spinel Mg₂GeO₄, temperature: 300 by Boltzmann equation in r2SCAN → mean lattice thermal conductivity at 300 K by the Boltzmann equation in r2SCAN 34.13 W/(m K), lattice thermal conductivity in its worst direction at 300 K by the Boltzmann equation in r2SCAN 34.13 W/(m K), ratio of the best direction's lattice thermal conductivity to the worst's at 300 K by the Boltzmann equation in r2SCAN 1.00, mean width of the phonons, as a share of their frequency, at 300 K by the Boltzmann equation in r2SCAN 0.80 %, share of the lattice thermal conductivity that is tunnelling between modes at 300 K by the Boltzmann equation in r2SCAN 2.00 %